Computed values

| Compound | Symmetry | Theory | Direct absorption edge (α = 1 μm⁻¹) [eV] | Calculated E_onset − Eg [eV] | Direct absorption edge (α = 10 μm⁻¹) [eV] | Linear absorption coefficient (direct transitions, 589 nm) [per μm] | Ideal solar cell efficiency η (thickness L = 0.5 μm, direct absorption) [%] |
|---|---|---|---|---|---|---|---|
| C9H12BrN3O4S | P-1, triclinic | r2SCAN+rVV10 shifted to the HSE06 gap | 3.58 | 0.06 | 3.58 | 0.00 | 0.9 |